Calculated properties

compound & space group & case & method & theoretical band gap E$_g$ [eV] \\
\hline
AgK$_3$O$_2$Rb$_2$Te & Pmm2 & (100) biaxial strain, ε = +2% & PBEsol+D3(BJ) & 1.39 \\